Calculated properties

crystal; space group; functional; result; experimental value
Ta4Ir5Zn; P4/mmm, No. 123; r²SCAN; "modulus of rigidity (G) 102 GPa; modulus of elasticity 272 GPa; Poisson's ratio ν 0.33; calculated density 18.9 g/cm3; bulk modulus 272 GPa; universal elastic anisotropy (A_U) 0.33"; -
La3Ge2Si; Cmcm, No. 63; r²SCAN; "modulus of rigidity (G) 42 GPa; modulus of elasticity 105 GPa"; -
LaFe3Si2; P63/mmc; r²SCAN; "modulus of rigidity (G) 68.5 GPa; modulus of elasticity 171 GPa; Poisson's ratio ν 0.25; calculated density 6.14 g/cm3; bulk modulus 112 GPa; universal elastic anisotropy (A_U) 0.12"; -
Mg2CuN; Cmcm; r²SCAN; "modulus of rigidity (G) 46.1 GPa; modulus of elasticity 116 GPa; Poisson's ratio ν 0.26; calculated density 3.89 g/cm3; bulk modulus 75.2 GPa; universal elastic anisotropy (A_U) 0.63"; -
CaMgAu; Pnma, No. 62; r²SCAN; "modulus of rigidity (G) 22.5 GPa; modulus of elasticity 59.3 GPa; Poisson's ratio ν 0.32; calculated density 6.15 g/cm3; bulk modulus 53.9 GPa; universal elastic anisotropy (A_U) 0.47"; -
In34GaBi33O; P1, No. 1; r²SCAN; "modulus of rigidity (G) 13 GPa; modulus of elasticity 33 GPa"; -
Sr2Pd; Pnma, No. 62; r²SCAN; "modulus of rigidity (G) 10 GPa; modulus of elasticity 26 GPa"; -
Ba3Si6O12N2; P-3, No. 147; r²SCAN; "modulus of rigidity (G) 47.4 GPa; modulus of elasticity 118 GPa; Poisson's ratio ν 0.25; calculated density 4.18 g/cm3; bulk modulus 75.4 GPa; universal elastic anisotropy (A_U) 1.0"; -
Ca2Ti7O16; R-3, No. 148; r²SCAN; "modulus of rigidity (G) 98.0 GPa; modulus of elasticity 254 GPa; Poisson's ratio ν 0.30; calculated density 4.29 g/cm3; bulk modulus 209 GPa; universal elastic anisotropy (A_U) 0.59"; -
spinel CoRh2S4; -; r²SCAN; "modulus of rigidity (G) 51.7 GPa; modulus of elasticity 133 GPa; Poisson's ratio ν 0.29; calculated density 5.51 g/cm3; bulk modulus 106 GPa; universal elastic anisotropy (A_U) 0.00"; -
Sr3SnH2; Cmcm, No. 63; r2SCAN+rVV10; "modulus of rigidity (G) 21 GPa; modulus of elasticity 51 GPa"; -
Au2PdIn; P4/mmm, No. 123; r²SCAN; "modulus of rigidity (G) 22.0 GPa; modulus of elasticity 62.7 GPa; Poisson's ratio ν 0.43; calculated density 14.6 g/cm3; bulk modulus 142 GPa; universal elastic anisotropy (A_U) 1.2"; -
Sr2RuGa2; C2/m, No. 12; r²SCAN; "modulus of rigidity (G) 20.7 GPa; modulus of elasticity 52.7 GPa; Poisson's ratio ν 0.27; calculated density 5.35 g/cm3; bulk modulus 36.9 GPa; universal elastic anisotropy (A_U) 0.62"; -
Cu2ZnIn2S5; Cm; r2SCAN+rVV10; "modulus of rigidity (G) 28 GPa; modulus of elasticity 74 GPa"; -
Lu7HfW8O32; P1, No. 1; r2SCAN+U; "modulus of rigidity (G) 77 GPa; modulus of elasticity 202 GPa"; -
WRuB4; P-6m2, No. 187; r²SCAN; "modulus of rigidity (G) 223 GPa; modulus of elasticity 540 GPa"; -
Ti6SnBi; Pm-3, No. 200; r²SCAN; "modulus of rigidity (G) 57 GPa; modulus of elasticity 145 GPa"; -
CaTi(PO4)2; P-3m1, No. 164; r²SCAN; "modulus of rigidity (G) 52.8 GPa; modulus of elasticity 134 GPa; Poisson's ratio ν 0.27; calculated density 3.14 g/cm3; bulk modulus 89.1 GPa; universal elastic anisotropy (A_U) 1.0"; -
ordered Sr0.2Ca0.8Pd; P4/mmm, No. 123; r²SCAN; "modulus of rigidity (G) 22.8 GPa; modulus of elasticity 60.6 GPa; Poisson's ratio ν 0.33; calculated density 5.82 g/cm3; bulk modulus 58.3 GPa; universal elastic anisotropy (A_U) 0.08"; -
LuHfZnGa3Al10; P4mm, No. 99; GGA-PBEsol; "modulus of rigidity (G) 47 GPa; modulus of elasticity 121 GPa"; -
ZrGaAl6; Cmmm, No. 65; r²SCAN; "modulus of rigidity (G) 49.7 GPa; modulus of elasticity 126 GPa; Poisson's ratio ν 0.27; calculated density 3.95 g/cm3; bulk modulus 90.7 GPa"; -
Ag12GaSn3; P4/mmm, No. 123; r²SCAN; "modulus of rigidity (G) 21.3 GPa; modulus of elasticity 59.2 GPa; Poisson's ratio ν 0.39; calculated density 9.72 g/cm3; bulk modulus 90.2 GPa; universal elastic anisotropy (A_U) 1.1"; -
rubidium tetrafluoroaurate; I4/mcm, No. 140; r²SCAN; "modulus of rigidity (G) 7.8 GPa; modulus of elasticity 21.0 GPa; Poisson's ratio ν 0.35; calculated density 5.23 g/cm3; bulk modulus 21.4 GPa; universal elastic anisotropy (A_U) 0.79"; density = 5.25 g/cm³ (KBrF4 type, powder, X-ray density)
PrCr2Al20; Fd-3m, No. 227; r²SCAN; "modulus of rigidity (G) 57.9 GPa; modulus of elasticity 143 GPa; Poisson's ratio ν 0.24; calculated density 3.48 g/cm3; bulk modulus 91.0 GPa; universal elastic anisotropy (A_U) 0.01"; -
Ca2AgCuF8; P-1; r²SCAN; "modulus of rigidity (G) 32.1 GPa; modulus of elasticity 82.4 GPa; Poisson's ratio ν 0.29; calculated density 4.21 g/cm3; bulk modulus 62.7 GPa; universal elastic anisotropy (A_U) 0.65"; -
YbNi2; Fd-3m; r²SCAN; "modulus of rigidity (G) 53.6 GPa; modulus of elasticity 140 GPa; Poisson's ratio ν 0.30; calculated density 11 g/cm3; bulk modulus 119 GPa; universal elastic anisotropy (A_U) 0.21"; -
Y4SnCSb; Cmcm, No. 63; r²SCAN; "modulus of rigidity (G) 42.3 GPa; modulus of elasticity 106 GPa; Poisson's ratio ν 0.26; calculated density 5.57 g/cm3; bulk modulus 72.5 GPa; universal elastic anisotropy (A_U) 0.83"; -
TaNiGe; Pnma, No. 62; r²SCAN; "modulus of rigidity (G) 83 GPa; modulus of elasticity 221 GPa"; -
moganite-type AlPO4; P2/c; r²SCAN; "modulus of rigidity (G) 23.8 GPa; modulus of elasticity 53.3 GPa; Poisson's ratio ν 0.12; calculated density 2.62 g/cm3; bulk modulus 22.4 GPa; universal elastic anisotropy (A_U) 1.2"; "AlPO4 (berlinite, P3121): shear modulus = 33 GPa (single crystal, 298 K, isotropic average), bulk modulus = 29.3 GPa (298 K, adiabatic, constant electric field); AlPO4 (berlinite, hexagonal, P3121): density = 2.618 g/cm³ (X-ray); AlPO4 (α-quartz type, P3121): Poisson's ratio = 0.09 (298 K, Hill average from single-crystal constants, ultrasonic pulse)"
La4MnOSe6; P6_3mc, No. 186; r²SCAN; "modulus of rigidity (G) 29.0 GPa; modulus of elasticity 76.1 GPa; Poisson's ratio ν 0.31; calculated density 6.16 g/cm3; bulk modulus 67.4 GPa; universal elastic anisotropy (A_U) 0.08"; -
Sc2ZrRe5; R-3m, No. 166; r²SCAN; "modulus of rigidity (G) 72 GPa; modulus of elasticity 195 GPa"; -
Ni6CuGa5; Cmmm, No. 65; r²SCAN; "modulus of rigidity (G) 39.8 GPa; modulus of elasticity 111 GPa; Poisson's ratio ν 0.40; calculated density 9.01 g/cm3; bulk modulus 176 GPa; universal elastic anisotropy (A_U) 22"; -